formula; space group; functional; result
ordered Cd₀.₅Zn₀.₅GeAs₂; #82; LDA; "cell volume V 368.6 Å³; number of atoms in the cell 16"
KGaTe₂; #122; r²SCAN+rVV10; "unit cell volume 561.9 Å³; number of atoms in the cell 16"
K₂NaSbSe₂S₂; #42; r²SCAN+rVV10; "unit cell volume (Z = 4) 884.5 Å³; volume per atom 27.64 Å³"
NiCu₄Zn; #12; r2SCAN; unit cell volume (12 atoms) 138.1 Å³
Tl2WCl6; Fm-3m; r2SCAN; "cell volume (36 atoms) 949.2 Å³; volume per atom 26.37 Å³"
TcRhGeAs; #11; r2SCAN; "cell volume V (Z = 2) 121.8 Å³; volume per atom 15.23 Å³"
sillenite-type Bi₁₂GeO₂₀; -; r²SCAN0; "unit-cell volume 1042 Å³; number of atoms in the cell 66"
ZrAuAgZn; #44; PET-OMat-S (machine-learned potential); "unit-cell volume 144.4 Å³; number of atoms in the cell 8; volume per atom 18.05 Å³"
GdFeCo3B; P6/mmm; PBE+U; "cell volume V 152.0 Å³; number of atoms in the cell 12; volume per atom 12.67 Å³"
Nb₆PtAl; #115; PBEsol; "unit cell volume 270.4 Å³; number of formula units Z 2; volume per atom 16.90 Å³"
CuAlO(OH)₂; #4; r²SCAN+D4; "unit cell volume 113.5 Å³; number of atoms in the cell 14"
PbO; #194; PBEsol; conventional cell volume (4 atoms) 69.83 Å³
ordered CaBiO₂I₀.₂₅Br₀.₇₅; #8; MACE-MPA-0+D3(BJ) (machine-learned potential); "unit cell volume 815.7 Å³; number of atoms in the cell 40"
Ca3Fe2PbO9; P-3m1; r2SCAN; "volume of the unit cell 188.8 Å³; number of atoms in the cell 15; volume per atom 12.58 Å³"
ScNiAl; #194; PET-OMat-S (machine-learned potential); "volume of the conventional unit cell 96.23 Å³; number of atoms in the cell 6; volume per atom 16.04 Å³"
Sc6Ge5; Ibam; r2SCAN; "unit-cell volume (Z = 4) 867.7 Å³; volume per atom 19.72 Å³"
NaLiBi2Se4; P2/m; r²SCAN+rVV10; "cell volume (8 atoms) 201.6 Å³; volume per atom 25.20 Å³"
face-centered cubic Pd; -; TPSS; "cell volume 59.58 Å³; number of atoms in the cell 4; volume per atom 14.89 Å³"
Mn₆PtGa; #187; r2SCAN; volume of the conventional unit cell (Z = 1) 117.7 Å³
Sc2Pd2Pb; P4/mbm; WC; "volume of the conventional unit cell 190.9 Å³; number of formula units Z 2"
MgAg₂MnO₄; #10; MACE-MPA-0 (machine-learned potential); "cell volume (Z = 1) 99.46 Å³; volume per atom 12.43 Å³"
rhombohedral perovskite KNbO₃; -; SevenNet-0 (machine-learned potential); unit cell volume (hexagonal axes, Z = 3) 204.9 Å³
PbTiO₂Se; #123; vdW-DF-cx; "unit cell volume (5 atoms) 81.91 Å³; volume per atom 16.38 Å³"
Ga₅AlBi₆; #8; r2SCAN; cell volume (Z = 2) 775.0 Å³